Computed values

ZrTi2CuN (P4/mmm, no. 123)
functional: HSEsol+SOC
volume of the conventional unit cell (5 atoms): 71.11 Å³

IrNi2Pd3 (Amm2, no. 38)
functional: DFT (PBEsol)
volume of the conventional unit cell (Z = 2): 158.7 Å³